Ca4SbAsBr2 [I-4m2] / r2SCAN / electron effective mass m*: 0.42 m_e